DFT results

CdHg4Se5 [I-4m2, tetragonal] was studied in r²SCAN+rVV10, where its shear modulus of elasticity equals 13 GPa and its modulus of elasticity equals 35 GPa. Within HSE06+SOC, n-type conduction in Mg2STe [R3m, rhombohedral] is found to have a max. power factor/τ (T = 300 K) of 2.0 ×10¹⁰ W/(m K² s), a max. power factor/τ (T = 600 K) of 5.6 ×10¹⁰ W/(m K² s) and a max. power factor/τ (T = 900 K) of 12 ×10¹⁰ W/(m K² s). Within LDA, Al5Ga3N7Sb [P3m1, trigonal] is found to have a D(E) averaged from about 0.4 eV below to about 0.4 eV above EF of 0.080 states/eV per atom. Within r²SCAN+rVV10, K2LiAsS4 [Fddd] is found to have an effective hole mass parallel to a of 1.2 m₀, an effective hole mass parallel to b of 1.6 m₀ and an effective hole mass along the crystallographic c axis of 2.5 m₀. C15H12BrClN2O3 [Cc] was studied in HSE06, where its calculated smallest valence-to-conduction band separation at the same k-point equals 3.26 eV and its calculated energy gap including spin-orbit interaction equals 3.26 eV. Within r2SCAN, C3Ga4 [R-3m, rhombohedral] (+0.8% biaxial strain in the (0001) plane) is found to have a frequency of the lowest Γ-point optical mode (negative values denote imaginary frequencies) of 98.07 cm⁻¹. As2Cu4Sr [R-3m, rhombohedral] was studied in r2SCAN, where its unscreened Drude plasma energy equals 2.89 eV, its lowest principal unscreened plasma frequency equals 2.64 eV, its lowest plasmon energy equals 14.39 eV, its αs (opaque sample) equals 56 %, its fraction of daylight transmitted by a 10-nm-thick film equals 25 % and its energy width ΔE of the hyperbolic window equals 0.00 eV. Ag12W [Im-3, cubic] was studied in HSE06, where its D(E) averaged from about 0.4 eV below to about 0.4 eV above EF equals 0.382 states/eV per atom.